CsRuCl6 (R-3m) was studied in r2SCAN+rVV10 shifted to the HSE06 gap, where its n(0) equals 2.28, its high-frequency dielectric constant equals 5.20, its RI at 589 nm equals 3.80, its long-wavelength Δn equals 0.034, its Δn at 589 nm equals 0.329 and its direct absorption edge (α = 1 μm⁻¹) equals 1.84 eV.
Within revPBE, Fe3Al (Fm-3m) is found to have a mean atomic volume of 12.1 A^3/atom.